Crystal; Space group; System; Functional; Remark; Vacancy-induced change in total magnetic moment [Bohr magnetons]
Tb3Pt4Si4; Immm, #71; neutral v_{Tb}; r2SCAN; 4f moments left out; 0.00